Simulation summary

| Crystal | Space group | System | Theory | HSE06-BTE ⟨κ$_{l}$⟩ at room temperature [W/(m·K)] | Lowest directional lattice thermal conductivity at room temperature from the Boltzmann transport equation with HSE06 [W/(m·K)] | max/min LTC anisotropy at room temperature (DFT-HSE06 + BTE) | Mean relative phonon linewidth at room temperature (BTE, HSE06) [%] | κ$_{C}$/(κ$_{P}$ + κ$_{C}$) at room temperature (phonon BTE, HSE06) [%] |
|---|---|---|---|---|---|---|---|---|
| Cd2HfO4 | C2/m | temperature: 300 | Boltzmann equation in the hybrid HSE06 | 6.96 | 3.57 | 2.74 | 3.05 | 4.22 |
| hexagonal lead(IV) sulfide | P6$_{3}$mc, #186 | temperature: 300 | Boltzmann equation in the hybrid HSE06+D3 | 4.17 | 1.74 | 3.08 | 3.64 | 3.04 |